First-principles data

We ran PET-OMAD-S (machine-learned potential) on MgRhCu2 intermetallic (I-4m2) and found that its minimum optical phonon frequency ω_min at the Γ point (imaginary modes negative) is 149.5 1/cm.
When YMgCu (P-62m) is calculated with r2SCAN, the shear modulus μ is 22.0 GPa, the Young's modulus is 59.2 GPa, the Poisson's ratio (μ) is 0.34, the ρ is 4.59 g/cm^3, the K is 63.2 GPa and the A_U is 1.4.
When CaScSb2 (calcium scandium antimonide) (R-3m) is calculated with r2SCAN+rVV10, the shear modulus μ is 17.4 GPa, the Young's modulus is 47.1 GPa, the Poisson's ratio (μ) is 0.35, the ρ is 4.81 g/cm^3, the K is 52.3 GPa and the A_U is 7.2.
We ran r2SCAN on Pd6Sn2Te (palladium tin telluride) (P-62m) and found that its L* is 79, its CIE 1976 a* coordinate is 0.00, its b* is 8 and its CIE 1976 a,b chroma is 8.
When K2BaSnTe4 (cubic) is measured, the density is 4.745 g/cm³ (single crystal, calculated from X-ray cell). We ran r2SCAN+rVV10 on K2BaSnTe4 (I-42m) and found that its E_hull is 2 meV/atom, its cohesive energy E_c is 3.35 eV/atom, its ρ is 4.77 g/cm^3 and its formation energy with SOC is -1.151 eV/atom.
When AuTa2S6 (gold tantalum sulfide) (C2/m) is calculated with r2SCAN+rVV10, the L* is 63, the CIE 1976 a* coordinate is -3, the b* is -5 and the CIE 1976 a,b chroma is 6.
We ran r2SCAN on Hf3Co4As4 (Pm) and found that its formation energy from the elements is -0.63 eV/atom.
When amorphous Si61B28Al11 oxide is calculated with r2SCAN+rVV10 (remark: a learned potential made the glass; the cells have voids), the Cahill-Watson-Pohl minimum thermal conductivity at room temperature is 1.0 W/mK, the high-temperature limit of the Cahill-Pohl minimum thermal conductivity is 1.2 W/mK, the longitudinal sound velocity v_l is 5.60 km/s and the transverse speed of sound is 3.38 km/s.
When CaLa2PdPt2Sn3 (Amm2) is calculated with r2SCAN, the NN Pd–Sn separation is 2.81 Å, the NN Pt–Sn separation is 2.88 Å, the NN La–Pt separation is 3.06 Å and the NN Ca–Pd separation is 3.11 Å.
We ran LDA on CuHfPSi (P4/nmm) and found that its average volume per atom is 14.3 Å³/atom.
We ran r2SCAN on Ba2Ga2Ge2P (C2/m) (remark: metallic, and in good metals electrons carry most of the heat) and found that its Pugh's ductility index (B/G) is 1.80, its longitudinal wave velocity is 3.79 km/s, its transverse wave speed c_T is 2.14 km/s, its average sound speed v_avg is 2.38 km/s, its T_D is 241 K and its minimum phonon thermal conductivity is 0.52 W/mK.
When ZrRh6Zn5 intermetallic (Cmmm) is calculated with r2SCAN, the average volume per atom is 13.9 Å³/atom.